Q: What does SevenNet-0 (machine-learned potential) give for LaYTa<sub>2</sub>O<sub>8</sub> (space group #3)?
A: The cell volume is 161.3 Å³, the number of formula units Z is 1 and the volume per atom is 13.44 Å³.

Task: estimate the r²SCAN result for Mg2HgS3 (space group Fdd2).
Answer: cell volume V 2274 Å³ and number of atoms in the cell 96

Q: What does r²SCAN give for Ca<sub>4</sub>ScHf<sub>3</sub>As<sub>8</sub> (space group #166)?
A: The unit cell volume (hexagonal axes) is 1099 Å³ and the number of atoms in the cell is 48.

Q: What does PBEsol give for LuInSb<sub>2</sub>O<sub>8</sub> (space group #8)?
A: The unit cell volume (24 atoms) is 349.1 Å³.